First-principles data

## Sn0.762Mo0.238S2 in P-3m1, trigonal, random solid solution
r2SCAN+rVV10 results
mean sizes of spin moments in atomic spheres (Mo): 0.47 μB

## Ni1.25Mg0.75V2O7 in P21/c, monoclinic, random solid solution
r2SCAN+U results
mean sizes of spin moments in atomic spheres (Ni): 1.68 μB

## LaTi0.5Co0.5O3 in Pnma, orthorhombic, random solid solution
r2SCAN+U results
mean sizes of spin moments in atomic spheres (Co): 2.55 μB

## Nb1.875Mo0.125O5 in C2/c, random alloy
r²SCAN results
mean sizes of spin moments in atomic spheres (Mo): 0.37 μB

## Gd0.75Bi0.25VO4 in I41/amd, tetragonal, random solid solution
r²SCAN results
mean sizes of spin moments in atomic spheres (Gd): 6.88 μB

## Gd0.125Y0.875NbO4 in C2/c, monoclinic, random solid solution
r²SCAN results
mean sizes of spin moments in atomic spheres (Gd): 6.88 μB

## NiMgGeO4 in Fd-3m, cubic, random solid solution
r2SCAN+U results
mean sizes of spin moments in atomic spheres (Ni): 1.69 μB